{"formula": "RbScO₂", "case": "thin (110)-oriented layer, about 10 Å thick, orientation given in the ordered crystal's axes, with cesium in place of the outermost rubidium", "xc": "DFT-LDA", "ionization potential [eV]": 4.2}
{"formula": "GeTe₂", "sg": "C2/c, No. 15", "case": "(001) surface, film thickness 17.2 Å", "xc": "HSE12s", "remark": "doubtful: this k-mesh is coarse for a metal", "surface ionization energy [eV]": 5.7}
{"formula": "NiMoO4", "sg": "Cmcm", "case": "(011) surface, ending in 3 O over O, from the bulk band edges", "xc": "r2SCAN+U", "surface ionization energy [eV]": 8.2}
{"formula": "Cu2BeSiSe4", "sg": "I-42m", "case": "(001) surface, ending in half a plane of Cu over 2 Se, from the bulk band edges", "xc": "r2SCAN meta-GGA", "surface ionization energy [eV]": 4.4}